Simulation summary

SrPdAg4 in F-43m by optB86b-vdW => conventional cell volume (24 atoms) 477.8 Å³